1. In2PtLi [No. 225]: PET-OMAD-S (machine-learned potential) atomic volume 17 Å³/atom